Calculated properties

crystal & space group & functional & total spin moment [μB/formula unit] \\
\hline
cubic Al1 Co1 Ir1 Nb1 & F4̄3m, cubic & TPSS & 1.99 \\